Simulation summary

[r²SCAN] Sn2ZnY (P4/mmm, No. 123): G = 22.7 GPa, modulus of elasticity in tension = 61.1 GPa, Poisson's ratio (μ) = 0.35, theoretical density = 7.03 g/cm^3, K = 66.4 GPa, A^U = 0.50